r2SCAN+rVV10 gives Cu2As2Se5 (C2/m) (at 300 K) a median free path (heat carriers) of 13 nm, a median speed (heat carriers) of 1.7 km/s and a median lifetime (heat carriers) of 6.9 ps.
r2SCAN+D3(BJ) gives cyclohexasulfur (sulphur) ((0001)-plane biaxial strain: +2.25%, cell clamped out of plane) a hole mass (harmonic mean over directions) of 2.433 m_e, an energy relative to the unstrained cell of 2.226 meV/atom and a mean in-plane stress, positive in tension of 0.760 GPa.
r²SCAN gives tetragonal GePdSn₂Sr (I4mm, no. 107) a mean interband ε2 from 800 to 2500 nm of 35.
r2SCAN-L gives Zr substituting for Y (17-fold site) in Y3Ag3Ga8 (C2/m) (1 in 6) a density of states within about 0.4 eV of the Fermi level of 0.332 states/eV per atom.
HSE06 predicts that hexagonal C₂SSnY₄ (P6̄m2, no. 187) has a computed band gap with spin-orbit coupling of 0.00 eV.
PBEsol predicts that a tetragonal Ge₂Hf₃(210) slab (P4/mbm, no. 127) has a surface energy of 2.21 J/m².
r²SCAN predicts that Cs3NaZn2F8 (P-3m1) has an electron density of states mass of 0.53 m_e, an effective density of conduction states at 300 K of 9.8e+18 per cm³, a distance to the next conduction band of 1.62 eV, a hole mass of 17 m_e, a hole density of states mass of 26 m_e and an effective density of valence states at 300 K of 3.3e+21 per cm³.
r2SCAN+rVV10 gives monoclinic C₆H₆LiNO₄ (P2₁/c, no. 14) a gap slope with pressure of -91.2 meV/GPa, a computed gap slope with log volume of 2.06 eV, a computed least direct gap slope with log volume of 1.68 eV and a hydrostatic bulk modulus of 22.6 GPa.
r2SCAN+rVV10 predicts that tetragonal Cl₄F₂PtRb₂ (I4/mmm, no. 139) has a computed least direct gap of 2.09 eV and a computed band gap with spin-orbit coupling of 1.94 eV.
r²SCAN gives Ir2Al9 (P21/c) (at 300 K) a median free path (heat carriers) of 25 nm, a median speed (heat carriers) of 3.4 km/s and a median lifetime (heat carriers) of 5.7 ps.
PBEsol predicts that rhombohedral AgMgSr₂ (R3m, no. 160) has a resistivity times mean free path, ρλ (mean over directions) of 17.62 10⁻¹⁶ Ω m², a resistivity times mean free path, ρλ (in the basal plane) of 16.52 10⁻¹⁶ Ω m², a resistivity times mean free path, ρλ (along c) of 20.33 10⁻¹⁶ Ω m², a Poisson's ratio (Hill average) of 0.319, a longitudinal speed of sound in a polycrystal of 2.897 km/s and a transverse speed of sound in a polycrystal of 1.494 km/s.
r²SCAN gives monoclinic AgAuK₂Te₂ (C2/m, no. 12) a volume of 37.9 Å³ per atom.
r2SCAN shifted to the HSE06 gap gives monoclinic InNa₃O₆Tl₂ (C2/m, no. 12) a computed onset above band gap of 0.67 eV, an onset of direct absorption at 10 per μm of 3.40 eV, a direct absorption at 589 nm of 0.00 per μm and an efficiency of an ideal solar cell 0.5 μm thick by direct absorption of 6.6 %.
a learned potential, harmonic, on a structure that the potential relaxed and DFT didn't predicts that monoclinic Cu₃Li₂Na₃O₁₂Ti₄ (C2/m, no. 12) has a lowest optical phonon at Γ (negative if imaginary) by a learned potential of 58 cm⁻¹, a highest phonon at Γ without the LO shift by a learned potential of 779 cm⁻¹, a lowest phonon among the waves that double the cell (negative if imaginary) by a learned potential of 33 cm⁻¹, a most imaginary phonon (negative, or 0 if there is none) by a learned potential of 0 cm⁻¹, a top of the phonon spectrum by a learned potential of 810 cm⁻¹ and a mean phonon frequency by a learned potential of 354 cm⁻¹.
HSE06 gives monoclinic CdS₂SeZn₂ (Cm, no. 8) a computed widest gap near the Fermi level of 2.331 eV and a computed gap between filled and empty levels of 2.331 eV.
MACE-MPA-0 (machine-learned potential) gives Mg2Ni4AsP3 (Amm2) (+5.4% shear strain between [100] and [001]) (remark: without LO-TO splitting) a top optical phonon of 444 cm⁻¹.
HSE06 gives monoclinic Na₅P₄SrTa (Cc, no. 9) a computed least direct gap of 2.17 eV, a computed band gap with spin-orbit coupling of 1.98 eV and a computed least direct gap with spin-orbit coupling of 2.17 eV.
r2SCAN+rVV10 predicts that Sr2AcPaAs4 (P2/m) has an electrons per atom (filled shells, Ac 6d) of 2.0, an electrons per atom (filled shells, Ac 5f) of 0.4, a band centre from the valence band top (filled shells, Ac 5f) of -2.53 eV, an electrons per atom (filled shells, Pa 6d) of 2.8, an electrons per atom (filled shells, Pa 5f) of 1.6 and a band centre from the valence band top (filled shells, Pa 5f) of -1.01 eV.
r2SCAN+U gives orthorhombic neodymium cobaltate (Pnma, no. 62) (remark: 4f levels left out) a density of 7.74 g/cm³. In experiments on it, the density is 7.738 g/cm³ (perovskite, from unit-cell volume).
r2SCAN+rVV10 predicts that monoclinic Cl₂HgSb₂Se₂ (C2/m, no. 12) has an energy above hull of 50 meV/atom, a cohesive energy of 2.57 eV/atom, a density of 5.73 g/cm³ and a formation energy with spin-orbit coupling of -0.504 eV/atom.
r²SCAN predicts that CsHSO4 (P21/c) has an electron Frohlich coupling of 4.33, an electron polaron binding of 145 meV, an electron polaron mass of 1.4 m_e, a hole Frohlich coupling of 27.9 and a mean longitudinal polar phonon of 31 meV.
r2SCAN+rVV10 gives monoclinic C₁₀H₆O₄ (P2₁/c, no. 14) a nearest neighbours (C–H) of 1.08 Å, a nearest neighbours (C–O) of 1.23 Å and a nearest neighbours (C–C) of 1.35 Å.
HSE06 predicts that tetragonal InSiTi₂ (P4/mmm, no. 123) has a computed band gap of 0.00 eV.
r2SCAN+rVV10 with HSE06 band edges predicts that chromium replacing zinc (CrZn) in orthorhombic ordered Cd₀.₂₅Zn₀.₇₅Se (Amm2, no. 38) (Wyckoff position 4e at (0.5, 0.25, 0.25)) has a transition level above valence band (+1/0) of 0.65 eV, a transition level below conduction band (+1/0) of 1.38 eV, a transition level above valence band (0/-1) of 1.92 eV and a transition level below conduction band (0/-1) of 0.11 eV.